Cu2SiTe2Se (Imm2) by r2SCAN+rVV10 -> volume of the unit cell (12 atoms) 285.8 Å³
Mo₈Si₁₅S (P4mm) by DFT-r2SCAN -> unit cell volume (Z = 1) 321.8 Å³